Calculated properties

Cu2NiTi3S8 [R-3m]
functional: r2SCAN
ΔE_f: -1.14 eV/atom